- MgZnFe2F10 (space group C2): PBEsol (remark: not the ground state) unit cell volume 347.1 Å³, number of formula units Z 2, volume per atom 12.40 Å³
- NaBiSe2 (space group R-3m): vdW-DF-C09 unit cell volume (hexagonal axes) 319.2 Å³, number of formula units Z 3